At the DFT (r2SCAN) level, Sr2MgAg4Zn3 (space group P-4m2, #115) shows an unscreened Drude plasma frequency ħω_p of 5.39 eV, a minimum unscreened plasma energy over polarizations of 5.04 eV, a first (lowest) plasmon energy of 8.55 eV, a negative of the ratio of the real to the imaginary part of the permittivity at 633 nm of 1.9, a solar absorptance at zero transmittance of 19 % and a visible light transmittance of a 10 nm film of 39 %.

According to DFT (r2SCAN), La5Pd2Al (space group I4/mcm, #140) has an unscreened Drude plasma frequency ħω_p of 1.81 eV, a minimum unscreened plasma energy over polarizations of 1.66 eV, a first (lowest) plasmon energy of 11.01 eV, a negative of the ratio of the real to the imaginary part of the permittivity at 633 nm of 0.47, a solar absorptance at zero transmittance of 35 % and a visible light transmittance of a 10 nm film of 28 %.

According to DFT (r2SCAN), Mg4Ag3Ga2 (space group C2/m) has an unscreened Drude plasma frequency ħω_p of 6.30 eV, a minimum unscreened plasma energy over polarizations of 5.59 eV, a first (lowest) plasmon energy of 10.55 eV, a negative of the ratio of the real to the imaginary part of the permittivity at 633 nm of 0.96, a solar absorptance at zero transmittance of 21 % and a visible light transmittance of a 10 nm film of 18 %.

At the DFT (r2SCAN) level, IrPd2Al8 (space group C2/m) shows an unscreened Drude plasma frequency ħω_p of 4.57 eV, a minimum unscreened plasma energy over polarizations of 3.84 eV, a first (lowest) plasmon energy of 17.49 eV, a negative of the ratio of the real to the imaginary part of the permittivity at 633 nm of 0.03, a solar absorptance at zero transmittance of 40 % and a visible light transmittance of a 10 nm film of 22 %.

At the DFT (r2SCAN) level, Ag5SbO4 (space group C2/m) shows an unscreened Drude plasma frequency ħω_p of 2.93 eV, a minimum unscreened plasma energy over polarizations of 1.70 eV, a first (lowest) plasmon energy of 11.50 eV, an onset of interband transitions of 0.97 eV, a solar absorptance at zero transmittance of 67 % and a visible light transmittance of a 10 nm film of 61 %.

According to DFT (r2SCAN), Pd2PtAu (space group R3m, #160) has an unscreened Drude plasma frequency ħω_p of 5.59 eV, a minimum unscreened plasma energy over polarizations of 3.91 eV, a first (lowest) plasmon energy of 23.29 eV, a negative of the ratio of the real to the imaginary part of the permittivity at 633 nm of 0.61, a solar absorptance at zero transmittance of 28 % and a visible light transmittance of a 10 nm film of 21 %.

According to DFT (r2SCAN), Hf2CuAl (space group P4/mmm) has an unscreened Drude plasma frequency ħω_p of 4.17 eV, a minimum unscreened plasma energy over polarizations of 3.43 eV, a first (lowest) plasmon energy of 16.44 eV, a negative of the ratio of the real to the imaginary part of the permittivity at 633 nm of 0.23, a solar absorptance at zero transmittance of 40 % and a visible light transmittance of a 10 nm film of 26 %.

At the DFT (r2SCAN) level, ScZr5C6 (space group C2/m, #12) shows an unscreened Drude plasma frequency ħω_p of 4.37 eV, a minimum unscreened plasma energy over polarizations of 4.31 eV, a first (lowest) plasmon energy of 15.78 eV, a negative of the ratio of the real to the imaginary part of the permittivity at 633 nm of 0.08, a solar absorptance at zero transmittance of 47 % and a visible light transmittance of a 10 nm film of 37 %.

At the DFT (r2SCAN) level, Y2PtZn (space group Amm2, #38) shows an unscreened Drude plasma frequency ħω_p of 3.61 eV, a minimum unscreened plasma energy over polarizations of 2.95 eV, a first (lowest) plasmon energy of 12.71 eV, a negative of the ratio of the real to the imaginary part of the permittivity at 633 nm of 0.69, a solar absorptance at zero transmittance of 38 % and a visible light transmittance of a 10 nm film of 39 %.

According to DFT (r2SCAN), Sc5SnS4 (space group I4/m, #87) has an unscreened Drude plasma frequency ħω_p of 4.21 eV, a minimum unscreened plasma energy over polarizations of 4.03 eV, a first (lowest) plasmon energy of 18.37 eV, a solar absorptance at zero transmittance of 51 %, a visible light transmittance of a 10 nm film of 39 % and a width of the photon-energy range with hyperbolic dispersion of 0.00 eV.

According to DFT (r2SCAN), Mg2Pd3Si2 (space group R3m, #160) has an unscreened Drude plasma frequency ħω_p of 5.48 eV, a minimum unscreened plasma energy over polarizations of 4.77 eV, a first (lowest) plasmon energy of 2.67 eV, an optical transparency window width ΔE above the plasmon of 0.00 eV, a negative of the ratio of the real to the imaginary part of the permittivity at 633 nm of 1.2 and a solar absorptance at zero transmittance of 34 %.

According to DFT (r2SCAN), Hf2ZrRhAu2Al3 (space group Amm2, #38) has an unscreened Drude plasma frequency ħω_p of 2.96 eV, a minimum unscreened plasma energy over polarizations of 2.20 eV, a first (lowest) plasmon energy of 15.83 eV, a solar absorptance at zero transmittance of 46 %, a visible light transmittance of a 10 nm film of 27 % and a width of the photon-energy range with hyperbolic dispersion of 0.00 eV.

According to DFT (r2SCAN), Zr2CrIr2CuAl2 (space group P-4m2, #115) has an unscreened Drude plasma frequency ħω_p of 2.78 eV, a minimum unscreened plasma energy over polarizations of 2.11 eV, a first (lowest) plasmon energy of 17.91 eV, a solar absorptance at zero transmittance of 52 %, a visible light transmittance of a 10 nm film of 24 % and a width of the photon-energy range with hyperbolic dispersion of 0.00 eV.

At the DFT (r2SCAN) level, Ca8IrPd2 (space group C2/m, #12) shows an unscreened Drude plasma frequency ħω_p of 2.69 eV, a minimum unscreened plasma energy over polarizations of 2.51 eV, a first (lowest) plasmon energy of 9.43 eV, a negative of the ratio of the real to the imaginary part of the permittivity at 633 nm of 0.63, a solar absorptance at zero transmittance of 41 % and a visible light transmittance of a 10 nm film of 45 %.

At the DFT (r2SCAN) level, Ta2V3Mn (space group R-3m) shows an unscreened Drude plasma frequency ħω_p of 3.92 eV, a minimum unscreened plasma energy over polarizations of 3.73 eV, a first (lowest) plasmon energy of 21.51 eV, a solar absorptance at zero transmittance of 39 %, a visible light transmittance of a 10 nm film of 10 % and a width of the photon-energy range with hyperbolic dispersion of 0.00 eV.

At the DFT (r2SCAN) level, ZrCuAs2 (space group P4/nmm, #129) shows an unscreened Drude plasma frequency ħω_p of 4.44 eV, a minimum unscreened plasma energy over polarizations of 2.48 eV, a first (lowest) plasmon energy of 18.41 eV, a solar absorptance at zero transmittance of 44 %, a visible light transmittance of a 10 nm film of 22 % and a width of the photon-energy range with hyperbolic dispersion of 0.00 eV.

At the DFT (r2SCAN) level, Dy5Tl3 (space group P63/mcm, #193) shows an unscreened Drude plasma frequency ħω_p of 1.75 eV, a minimum unscreened plasma energy over polarizations of 1.60 eV, a first (lowest) plasmon energy of 12.69 eV, a solar absorptance at zero transmittance of 48 %, a visible light transmittance of a 10 nm film of 29 % and a width of the photon-energy range with hyperbolic dispersion of 0.00 eV.

At the DFT (r2SCAN) level, Y2Ag3Si (space group Fmmm, #69) shows an unscreened Drude plasma frequency ħω_p of 3.30 eV, a minimum unscreened plasma energy over polarizations of 2.64 eV, a first (lowest) plasmon energy of 12.18 eV, a negative of the ratio of the real to the imaginary part of the permittivity at 633 nm of 0.61, a solar absorptance at zero transmittance of 40 % and a visible light transmittance of a 10 nm film of 40 %.

At the DFT (r2SCAN) level, MgPtIn5 (space group P4/mmm, #123) shows an unscreened Drude plasma frequency ħω_p of 6.72 eV, a minimum unscreened plasma energy over polarizations of 6.41 eV, a first (lowest) plasmon energy of 11.79 eV, a negative of the ratio of the real to the imaginary part of the permittivity at 633 nm of 1.3, a solar absorptance at zero transmittance of 19 % and a visible light transmittance of a 10 nm film of 17 %.

At the DFT (r2SCAN) level, Mo4Ir5Zn (space group P4/mmm) shows an unscreened Drude plasma frequency ħω_p of 6.68 eV, a minimum unscreened plasma energy over polarizations of 5.41 eV, a first (lowest) plasmon energy of 13.35 eV, a solar absorptance at zero transmittance of 34 %, a visible light transmittance of a 10 nm film of 11 % and a width of the photon-energy range with hyperbolic dispersion of 0.00 eV.

At the DFT (r2SCAN) level, ZrPd4Pt3 (space group Immm, #71) shows an unscreened Drude plasma frequency ħω_p of 4.04 eV, a minimum unscreened plasma energy over polarizations of 3.33 eV, a first (lowest) plasmon energy of 22.42 eV, a negative of the ratio of the real to the imaginary part of the permittivity at 633 nm of 0.27, a solar absorptance at zero transmittance of 35 % and a visible light transmittance of a 10 nm film of 16 %.

At the DFT (r2SCAN) level, Ta11W (space group Cmmm, #65) shows an unscreened Drude plasma frequency ħω_p of 7.16 eV, a minimum unscreened plasma energy over polarizations of 6.75 eV, a first (lowest) plasmon energy of 22.82 eV, a negative of the ratio of the real to the imaginary part of the permittivity at 633 nm of 0.33, a solar absorptance at zero transmittance of 33 % and a visible light transmittance of a 10 nm film of 40 %.

According to r2SCAN+rVV10, Y3SbTe2 (space group P-3m1) has an unscreened Drude plasma frequency ħω_p of 4.88 eV, a minimum unscreened plasma energy over polarizations of 4.77 eV, a first (lowest) plasmon energy of 1.57 eV, an optical transparency window width ΔE above the plasmon of 0.00 eV, a solar absorptance at zero transmittance of 54 % and a visible light transmittance of a 10 nm film of 60 %.

According to DFT (r2SCAN), Ni2In-type ytterbium(II) hydride has an unscreened Drude plasma frequency ħω_p of 1.67 eV, a minimum unscreened plasma energy over polarizations of 1.39 eV, a first (lowest) plasmon energy of 11.82 eV, an onset of interband transitions of 0.35 eV, a solar absorptance at zero transmittance of 67 % and a visible light transmittance of a 10 nm film of 47 %.